hexagonal silver nickel gold oxide (AgNi2AuO4) (P-6m2) | r2SCAN+U | hyperbolic bandwidth 0.00 eV | mean interband ε″ (800–2500 nm) 7.6
orthorhombic intermetallic ScCu5Ga7 (Imm2) | r2SCAN | calculated band gap 0.00 eV
hexagonal aluminum boride (AlB2) (P6/mmm), [11-20], [1-100] shear strain component = +3.6% | HSE06 | calculated band gap 0.00 eV
Sc2GeO4 (Fd-3m), at 4 GPa | optB88-vdW | calculated lowest direct bandgap 2.564 eV